Simulation summary

r2SCAN + SOC predicts that hole transport in hexagonal perovskite Ba₅Nb₄O₁₅ (remark: The holes are so heavy that they may hop rather than move in bands, which the calculation assumes) has a peak τ-scaled power factor σS²/τ at 300 K of 16 ×10¹⁰ W/(m K² s), a peak τ-scaled power factor σS²/τ at 600 K of 23 ×10¹⁰ W/(m K² s) and a peak τ-scaled power factor σS²/τ at 900 K of 25 ×10¹⁰ W/(m K² s).